Computed values

* Ba5SrO6 (space group C2/m, #12), point defect Sr_i: HSE06 (remark: further charges may be stable) transition level above valence band (+2/+1) 3.47 eV, transition level below conduction band (+2/+1) 0.01 eV, transition level above valence band (+1/0) 3.48 eV, transition level below conduction band (+1/0) 0.00 eV